r²SCAN predicts that Nb3AsTe3 [P63/m] has an avg. on-site spring constant k of Nb of 180 N/m, an avg. on-site spring constant k of As of 183 N/m and an avg. on-site spring constant k of Te of 141 N/m. r²SCAN gives orthorhombic Mg₂Pd₃Ag [Cmmm, orthorhombic] a real permittivity ε′ at 633 nm of -7.5 and an optical dielectric constant (imaginary part, 633 nm) of 14. r²SCAN predicts that the (1 0 3) facet of tetragonal TaNb₂Mn₃ [P4/mmm, tetragonal] (top layer TaNb₂Mn₃, then TaNb₂Mn₃) has an outward displacement of the outermost Mn atoms relative to the slab centre of -0.18 Å, an outward displacement of the outermost Nb atoms relative to the slab centre of 0.02 Å and an outward displacement of the outermost Ta atoms relative to the slab centre of -0.02 Å. BLYP predicts that the Caᵢ⁰ defect in hexagonal Ca₅P₃H [P6₃/mcm, hexagonal] (vs. pure elements, 36 atoms/cell) (remark: doubtful: it includes the strain energy of another functional's geometry) has an energy of formation of 3.39 eV. HSE06 predicts that monoclinic C₉H₁₂N₂O [P2₁, monoclinic] has a calculated energy band gap of 3.80 eV. r2SCAN+rVV10 with HSE06 band edges predicts that the Te_Zn defect in cubic Zn₄Te₃Se [P-43m, cubic] (at the chemical potential limit most favorable to the defect) has a formation energy (charge +2, Fermi level at VBM) of 1.20 eV, a formation energy (charge +1, Fermi level at VBM) of 1.48 eV, a formation energy (charge 0, Fermi level at VBM) of 1.95 eV, a formation energy (charge -1, Fermi level at VBM) of 3.27 eV and a formation energy (charge -2, Fermi level at VBM) of 4.75 eV. PET-OMAD-S (machine-learned potential) predicts that L12 TaRh₃ (uniaxial [110] strain of -2.4%) has a lowest Γ-point phonon frequency excluding acoustic modes (imaginary reported as negative) of 132.8 cm⁻¹. r²SCAN predicts that rhombohedral Y₄Cu₂ZnAl [R-3m, rhombohedral] has a main component Vzz of the EFG tensor at Cu of 0.17 ×10²¹ V/m², a η of the EFG at Cu of 0.00, a magnitude of the Cu quadrupole coupling constant of 0.911 MHz, a maximum copper nuclear quadrupole resonance (NQR) frequency of 0.456 MHz, a main component Vzz of the EFG tensor at Zn of 1.23 ×10²¹ V/m² and a η of the EFG at Zn of 0.00. r²SCAN predicts that rhombohedral SrBi₂ZrO₆ [R3, rhombohedral] (under 6 GPa) has a V/N of 14.8 A^3/atom. r2SCAN+rVV10 gives Ge3Te2Se [Pmmn] a mean Ge Bader volume of 19.7 Å³, a mean Te Bader volume of 32.2 Å³ and a mean Se Bader volume of 27.7 Å³. HSE06 predicts that cubic Mg₂GeO₄ (magnesium orthogermanate) [Fd-3m, cubic] (uniaxial [001] strain of -1.5%) has a lowest Γ-point phonon frequency excluding acoustic modes (imaginary reported as negative) of 205.0 cm⁻¹. r²SCAN predicts that CdGa2SiO6 [C2/c] has an electron effective mass at 10° from the normal to the ab plane of 0.34 mₑ, an electron effective mass along the b axis of 0.36 mₑ and an effective mass mn* for electrons 10° away from the a axis of 0.39 mₑ. r²SCAN predicts that Mg2ScCr3Se8 [R-3m] has a bulk modulus B of 68 GPa. PBEsol+D3 gives trigonal silver dicyanamide (uniaxial [1-100] strain of +3%) a calculated min. direct gap of 3.318 eV. HSE06 predicts that monoclinic Sc₆Bi₂SbS₃ [C2/m, monoclinic] (uniaxial [010] strain of +1.6%, laterally clamped) has an average DOS within approximately ±0.4 eV of the Fermi level of 0.384 states/eV per atom, a strain energy per atom of 2.358 meV/atom and a uniaxial stress (+ tensile, − compressive) of 2.155 GPa. PET-MAD-S 1.6 (machine-learned potential) predicts that rhombohedral Ta₂GaC [R3m, rhombohedral] (remark: without LO-TO splitting) has a highest phonon wavenumber at q = 0 (without LO–TO splitting) of 605 cm⁻¹. r2SCAN+rVV10 gives monoclinic MgCdTeSe [Cc, monoclinic] (for T = 300 K) a phonon thermal conductivity of 4.3 W/(m K), a lattice contribution to thermal conductivity in the isotopically pure limit of 4.4 W/(m K), a κL at 100 nm grain size of 2.1 W/(m K), a lattice thermal diffusivity of 3.3 mm²/s, a constant-volume volumetric heat capacity ρc_v of 1.29 MJ/(m³ K) and an anharmonic phonon linewidth as a percentage of phonon frequency (weighted by heat capacity) of 1.5. r²SCAN predicts that Y4MgZn [P4/mmm] has an ωp of 2.29 eV, a square root of the mean-square Fermi velocity of 2.50 ×10⁵ m/s, a bulk resistivity × electron mean free path of 25.9 ×10⁻¹⁶ Ω m², an ωp,min of 1.33 eV, a ħω_p (max) of 2.64 eV and a ρ × λ (best axis) of 19.7 ×10⁻¹⁶ Ω m². r2SCAN+rVV10 gives rhombohedral Na₄U₃S₈ [R-3m, rhombohedral] a net magnetic moment μ of 0.40 μB per atom. r2SCAN+rVV10 predicts that tetragonal EuBi₃O₄Cl₃ [I4mm, tetragonal] has a magnitude of the Eu spin magnetic moment with spin-orbit coupling of 6.41 μ_B and a total spin magnetic moment with spin-orbit coupling of 6.59 μB per formula unit. HSE06 gives the (0001) facet of h-gallium telluride (top layer Te, then Ga, from the bulk band edges) a surface ionization energy of 4.85 eV. When GaTe (C2/m) is measured, the surface ionisation energy is 4.95 eV. MACE-MPA-0+D3(BJ) (machine-learned potential) gives rhombohedral Mg₅Se₂Te₃ [R3m, rhombohedral] a V/N of 30.1 A^3/atom. r2SCAN+U gives InGa2MoO6 [C2/c] a largest on-site spin moment (sphere-integrated) of 1.78 μ_B. r²SCAN predicts that monoclinic NiInSe₂ [Cc, monoclinic] has a shear modulus of elasticity of 17.7 GPa, a modulus of elasticity of 48.2 GPa, a Poisson's ratio σ of 0.36, a density of 5.73 g/cc, an inverse volume compressibility of 58.1 GPa and a universal elastic anisotropy index of 1.7.